Computed values

When half-Heusler TiNiGe (space group F-43m) (temperature: 300) is calculated with Boltzmann equation in PET-MAD, on a structure that the potential relaxed and DFT didn't, the MLIP-BTE ⟨κ_lat⟩ at room temperature is 24.83 W/(m K), the BTE-calculated κ_latt in the direction of easiest heat flow at room temperature (ML interatomic potential) is 24.83 W/(m K), the lattice thermal conductivity along the least conductive direction at room temperature (BTE, machine-learned potential) is 24.83 W/(m K), the κ_L anisotropy (max/min) at room temperature from the phonon BTE with an ML potential is 1.00, the average isotopically pure lattice thermal conductivity at room temperature (BTE, machine-learning potential) is 28.27 W/(m K) and the average phonon linewidth-to-frequency ratio at room temperature from the Boltzmann transport equation with a machine-learned interatomic potential is 0.36 %.
When LaSeBr (space group P2_1/c) (temperature: 300) is calculated with Boltzmann equation in PET-OMat, on a structure that the potential relaxed and DFT didn't, the MLIP-BTE ⟨κ_lat⟩ at room temperature is 1.00 W/(m K), the BTE-calculated κ_latt in the direction of easiest heat flow at room temperature (ML interatomic potential) is 1.34 W/(m K), the lattice thermal conductivity along the least conductive direction at room temperature (BTE, machine-learned potential) is 0.69 W/(m K), the κ_L anisotropy (max/min) at room temperature from the phonon BTE with an ML potential is 1.94, the average isotopically pure lattice thermal conductivity at room temperature (BTE, machine-learning potential) is 1.01 W/(m K) and the average phonon linewidth-to-frequency ratio at room temperature from the Boltzmann transport equation with a machine-learned interatomic potential is 3.30 %.
We ran Boltzmann equation in PET-OMat, on a structure that the potential relaxed and DFT didn't on ScGd3O6 (space group Ia-3) (temperature: 300) (remark: without scattering by spins) and found that its MLIP-BTE ⟨κ_lat⟩ at room temperature is 5.11 W/(m K), its BTE-calculated κ_latt in the direction of easiest heat flow at room temperature (ML interatomic potential) is 5.11 W/(m K), its lattice thermal conductivity along the least conductive direction at room temperature (BTE, machine-learned potential) is 5.11 W/(m K), its κ_L anisotropy (max/min) at room temperature from the phonon BTE with an ML potential is 1.00, its average isotopically pure lattice thermal conductivity at room temperature (BTE, machine-learning potential) is 5.13 W/(m K) and its lattice thermal conductivity κ_a at room temperature (Boltzmann transport, ML potential) is 5.11 W/(m K).
We ran Boltzmann equation in PET-MAD, on a structure that the potential relaxed and DFT didn't on BeCuF4 (space group C2/c) (temperature: 300) and found that its MLIP-BTE ⟨κ_lat⟩ at room temperature is 4.23 W/(m K), its BTE-calculated κ_latt in the direction of easiest heat flow at room temperature (ML interatomic potential) is 6.34 W/(m K), its lattice thermal conductivity along the least conductive direction at room temperature (BTE, machine-learned potential) is 2.25 W/(m K), its κ_L anisotropy (max/min) at room temperature from the phonon BTE with an ML potential is 2.82, its average isotopically pure lattice thermal conductivity at room temperature (BTE, machine-learning potential) is 4.24 W/(m K) and its average phonon linewidth-to-frequency ratio at room temperature from the Boltzmann transport equation with a machine-learned interatomic potential is 2.81 %.
We ran Boltzmann equation in PET-OMat, on a structure that the potential relaxed and DFT didn't on MnCu2S2 (space group C2) (temperature: 300) (remark: without scattering by spins) and found that its MLIP-BTE ⟨κ_lat⟩ at room temperature is 1.09 W/(m K), its BTE-calculated κ_latt in the direction of easiest heat flow at room temperature (ML interatomic potential) is 1.23 W/(m K), its lattice thermal conductivity along the least conductive direction at room temperature (BTE, machine-learned potential) is 0.83 W/(m K), its κ_L anisotropy (max/min) at room temperature from the phonon BTE with an ML potential is 1.47, its average isotopically pure lattice thermal conductivity at room temperature (BTE, machine-learning potential) is 1.09 W/(m K) and its lattice thermal conductivity κ_a at room temperature (Boltzmann transport, ML potential) is 1.22 W/(m K).
We ran Boltzmann equation in PET-MAD, on a structure that the potential relaxed and DFT didn't on TiSiO4 (titanium orthosilicate) (space group I4_1/amd) (temperature: 300) and found that its MLIP-BTE ⟨κ_lat⟩ at room temperature is 10.24 W/(m K), its BTE-calculated κ_latt in the direction of easiest heat flow at room temperature (ML interatomic potential) is 10.28 W/(m K), its lattice thermal conductivity along the least conductive direction at room temperature (BTE, machine-learned potential) is 10.16 W/(m K), its κ_L anisotropy (max/min) at room temperature from the phonon BTE with an ML potential is 1.01, its average isotopically pure lattice thermal conductivity at room temperature (BTE, machine-learning potential) is 10.31 W/(m K) and its average phonon linewidth-to-frequency ratio at room temperature from the Boltzmann transport equation with a machine-learned interatomic potential is 1.72 %.
We ran Boltzmann equation in PET-OMat, on a structure that the potential relaxed and DFT didn't on FeAl2P3O12 (space group P-1) (temperature: 300) (remark: without scattering by spins) and found that its MLIP-BTE ⟨κ_lat⟩ at room temperature is 5.03 W/(m K), its BTE-calculated κ_latt in the direction of easiest heat flow at room temperature (ML interatomic potential) is 6.18 W/(m K), its lattice thermal conductivity along the least conductive direction at room temperature (BTE, machine-learned potential) is 3.83 W/(m K), its κ_L anisotropy (max/min) at room temperature from the phonon BTE with an ML potential is 1.61, its average isotopically pure lattice thermal conductivity at room temperature (BTE, machine-learning potential) is 5.03 W/(m K) and its lattice thermal conductivity κ_a at room temperature (Boltzmann transport, ML potential) is 5.48 W/(m K).
We ran Boltzmann equation in PET-MAD, on a structure that the potential relaxed and DFT didn't on Tl2Zn3O4 (space group C2/c) (temperature: 300) and found that its MLIP-BTE ⟨κ_lat⟩ at room temperature is 0.78 W/(m K), its BTE-calculated κ_latt in the direction of easiest heat flow at room temperature (ML interatomic potential) is 1.05 W/(m K), its lattice thermal conductivity along the least conductive direction at room temperature (BTE, machine-learned potential) is 0.61 W/(m K), its κ_L anisotropy (max/min) at room temperature from the phonon BTE with an ML potential is 1.73, its average isotopically pure lattice thermal conductivity at room temperature (BTE, machine-learning potential) is 0.78 W/(m K) and its average phonon linewidth-to-frequency ratio at room temperature from the Boltzmann transport equation with a machine-learned interatomic potential is 7.80 %.
When HfCeO4 (space group P2/c) (temperature: 300) is calculated with Boltzmann equation in PET-OMat, on a structure that the potential relaxed and DFT didn't, the MLIP-BTE ⟨κ_lat⟩ at room temperature is 4.28 W/(m K), the BTE-calculated κ_latt in the direction of easiest heat flow at room temperature (ML interatomic potential) is 5.26 W/(m K), the lattice thermal conductivity along the least conductive direction at room temperature (BTE, machine-learned potential) is 3.45 W/(m K), the κ_L anisotropy (max/min) at room temperature from the phonon BTE with an ML potential is 1.52, the average isotopically pure lattice thermal conductivity at room temperature (BTE, machine-learning potential) is 4.29 W/(m K) and the average phonon linewidth-to-frequency ratio at room temperature from the Boltzmann transport equation with a machine-learned interatomic potential is 2.82 %.
When HgNi3O8Te2 (space group R-3m) (temperature: 300) is calculated with Boltzmann equation in PET-OMat, on a structure that the potential relaxed and DFT didn't (remark: without scattering by spins), the MLIP-BTE ⟨κ_lat⟩ at room temperature is 4.90 W/(m K), the BTE-calculated κ_latt in the direction of easiest heat flow at room temperature (ML interatomic potential) is 5.24 W/(m K), the lattice thermal conductivity along the least conductive direction at room temperature (BTE, machine-learned potential) is 4.22 W/(m K), the κ_L anisotropy (max/min) at room temperature from the phonon BTE with an ML potential is 1.24, the average isotopically pure lattice thermal conductivity at room temperature (BTE, machine-learning potential) is 4.98 W/(m K) and the lattice thermal conductivity κ_a at room temperature (Boltzmann transport, ML potential) is 5.24 W/(m K).
When ReAlGe (space group I4mm) (temperature: 300) is calculated with Boltzmann equation in PET-MAD, on a structure that the potential relaxed and DFT didn't, the MLIP-BTE ⟨κ_lat⟩ at room temperature is 20.23 W/(m K), the BTE-calculated κ_latt in the direction of easiest heat flow at room temperature (ML interatomic potential) is 20.49 W/(m K), the lattice thermal conductivity along the least conductive direction at room temperature (BTE, machine-learned potential) is 20.10 W/(m K), the κ_L anisotropy (max/min) at room temperature from the phonon BTE with an ML potential is 1.02, the average isotopically pure lattice thermal conductivity at room temperature (BTE, machine-learning potential) is 20.80 W/(m K) and the average phonon linewidth-to-frequency ratio at room temperature from the Boltzmann transport equation with a machine-learned interatomic potential is 0.65 %.